Q: What does r²SCAN give for LuYGa₆ (P6₃/mmc)?
A: The magnetic moment is 0.00 μB/formula unit.

Task: estimate the r²SCAN result for Pt₂NiGa (Fmmm).
Answer: total spin moment per formula unit 0.85 μB

Q: What does r²SCAN+rVV10 give for Rb3CeY2S6 (C2/m)?
A: The M_tot is 1.00 μB per formula unit.

Q: What does r²SCAN give for TlCuMnS2 (I-4m2)?
A: The magnetic moment is 0.00 μB/formula unit.

Task: estimate the r²SCAN result for TaO(BO₃) (Pmn2₁).
Answer: total magnetic moment 0.00 μB/formula unit

Task: estimate the r²SCAN result for Cr₄InGeN₂ (P6̄m2).
Answer: net moment per formula unit 0.00 μB

Q: What does r²SCAN give for Pd₄Au₃Ga (I4/mmm)?
A: The total spin moment is 0.00 μB per formula unit.

Task: estimate the r²SCAN+U result for GaV₂O₆ (Cm).
Answer: net magnetic moment per f.u. 0.00 μB

Q: What does r²SCAN+rVV10 give for LiSr₂ReN₄ (P2₁/m)?
A: The magnetic moment is 0.00 μB/formula unit.

Q: What does r²SCAN+rVV10 give for Sr₃SiI₂ (Immm)?
A: The total spin moment is 0.00 μB/formula unit.

Task: estimate the r²SCAN result for Cr₃Mn₁₃Si₆ (P4mm).
Answer: magnetic moment 4.13 μB/formula unit

Q: What does PBE give for B2 CoHf?
A: The net magnetic moment is 0.88 μB per formula unit.

Task: estimate the r²SCAN+U result for CuFeO₃ (R3̄).
Answer: net moment 3.0 μB/formula unit

Task: estimate the HSE06 result for TlF (thallous fluoride) (Pbcm).
Answer: magnetic moment 0.00 μB/formula unit

Task: estimate the r²SCAN result for Ti₆CN₃ (P2₁/m).
Answer: net moment 0.00 μB/formula unit

Task: estimate the r²SCAN+rVV10 result for Ca2EuPbO (P4/mmm).
Answer: net magnetic moment 0.00 μB/formula unit

Task: estimate the r²SCAN+rVV10 result for YGaI (R3̄m).
Answer: magnetic moment 0.00 μB/formula unit

Q: What does r²SCAN give for Rh₂WO₆ (P4₂/mnm)?
A: The total magnetic moment per formula unit is 0.00 μB.

Q: What does r²SCAN give for FeCuC (C2/m) (remark: the magnetic order is undecided)?
A: The total spin moment per formula unit is 2.7 μB.

Task: estimate the r²SCAN result for CaPtH₃ (Pm3̄m).
Answer: magnetic moment 0.00 μB/formula unit

Task: estimate the r²SCAN result for Y3MnNi8 (R3m).
Answer: net magnetic moment per f.u. 5.41 μB

Q: What does r²SCAN give for Rb₂K₂Mn₃O₅ (P1̄)?
A: The magnetic moment is 0.00 μB per formula unit.

Q: What does r²SCAN+U+rVV10 give for TiVO₃ (R3c)?
A: The net magnetic moment is 0.00 μB/formula unit.

Q: What does r²SCANh give for Ca8Mg8SbO4(AsO4)7F8 (C2)?
A: The magnetic moment is 0.00 μB/formula unit.